Computed values

the study of adsorption in HSE06+D4 (starting from r²SCAN+rVV10's structures) run on Cu2CdSnSe2S2 (space group C2), (100) facet finished: O adsorption energy (HSE06+D4) = 2.53 eV, S adsorption energy (HSE06+D4) = 1.11 eV, HSE06+D4 adsorption energy difference (O minus S) = 1.426 eV